DFT results

RbPbI2Br (P4/mmm)
functional: PET-OMat-S (machine-learned potential)
unit cell volume: 243.7 Å³
number of formula units Z: 1

KRuO3 (P4/mmm)
functional: r2SCAN
volume of the conventional unit cell (Z = 1): 57.89 Å³
volume per atom: 11.58 Å³

Co5Ge3 (P6_3/mcm)
functional: PET-OMat-S (machine-learned potential)
cell volume V: 200.8 Å³
number of formula units Z: 2
volume per atom: 12.55 Å³

AgRh(SO4)2 (C2/m)
functional: r2SCAN
conventional cell volume (24 atoms): 298.3 Å³

LiZn2AlSe4 (I-42m)
functional: r2SCAN
unit-cell volume: 364.8 Å³
number of atoms in the cell: 16

TiFeAs (P-62m)
functional: r2SCAN
volume of the conventional unit cell (9 atoms): 119.6 Å³

K4Zn2SnSi (Amm2)
functional: r2SCAN
volume of the conventional unit cell: 529.0 Å³
number of formula units Z: 2
volume per atom: 33.06 Å³

ScVO4 (Cmcm)
functional: MS0
volume of the conventional unit cell: 318.1 Å³
number of atoms in the cell: 24